Calculated properties

At the LMBJ level, RhNbSi (F4̄3m, no. 216) shows an electron effective mass of 0.18 electron masses.